Calculated properties

trigonal Co5Pd (P-3m1); PET-OMat-S (machine-learned potential); conventional cell volume (6 atoms): 70.57 Å³
ScNi2Sb (P63/mmc); r²SCAN+rVV10; conventional cell volume (Z = 2): 124.1 Å³; volume per atom: 15.51 Å³